DFT results

According to PBEsol+DMFT, CuNiSr<sub>2</sub>P<sub>2</sub> (#187) has an electronic heat capacity coefficient γ of 5.574 mJ/(mol K²).
According to PBEsol+DMFT, Au2NiGa (P4/mmm) has an electronic heat capacity coefficient γ of 7.084 mJ/(mol K²).